| formula | space group | method | result |
|---|---|---|---|
| Zr3TiSi4 | Pm | DFT-LDA | volume of the conventional unit cell 130.9 Å³; number of formula units Z 1 |
| Mg2SnCdO4 | Pmm2, No. 25 | r2SCAN+rVV10 | volume of the conventional unit cell (Z = 1) 127.1 Å³; volume per atom 15.88 Å³ |
| GeSn3 | Cmme, No. 67 | SOGGA | unit-cell volume 528.6 Å³; number of atoms in the cell 16 |
| Ti4Si3Ge | P2/m, No. 10 | rev-vdW-DF2 | conventional cell volume 120.5 Å³; number of atoms in the cell 8 |
| ZrSnS2Se2 | P3m1 | r2SCAN+D3(BJ) | conventional cell volume (Z = 1) 146.1 Å³ |
| NiCs3O4 | I-42m, No. 121 | r2SCAN+rVV10 | conventional cell volume (Z = 2) 373.3 Å³ |
| ZnCd2SSe2 | Cm, No. 8 | Stillinger-Weber (force field) | unit cell volume 300.0 Å³; number of atoms in the cell 12 |
| hexagonal Pd2Ge | P-62m | PET-OMat-S (machine-learned potential) | unit cell volume 138.6 Å³; number of formula units Z 3 |
| AlCuAu2 | Fm-3m, No. 225 | DFT (r2SCAN) | unit cell volume 241.8 Å³; number of atoms in the cell 16; volume per atom 15.11 Å³ |
| Al2ZnB6 | P6/mmm, No. 191 | HSE12s+SOC | volume of the unit cell (9 atoms) 77.42 Å³; volume per atom 8.603 Å³ |
| Tl2CdSnSe4 | I-42m | DFT-LDA | unit cell volume (Z = 2) 414.1 Å³ |
| Al2NiIr2MnHf2 | P-4m2, No. 115 | SevenNet-0 (machine-learned potential) | unit cell volume 119.9 Å³; number of atoms in the cell 8 |
| MoSiC2 | P63mc, No. 186 | MACE-MPA-0 (machine-learned potential) | unit cell volume (Z = 2) 93.10 Å³ |
| InHgAsSe | R3m, No. 160 | DFT (PBEsol) | unit-cell volume (hexagonal axes) 343.3 Å³; number of atoms in the cell 12 |
| Pt6WTa | P-6m2, No. 187 | DFT-LDA | unit cell volume (8 atoms) 120.4 Å³; volume per atom 15.05 Å³ |
| Tl4Sm5 | P63/mcm, No. 193 | DFT (r2SCAN) | conventional cell volume (Z = 2) 527.4 Å³ |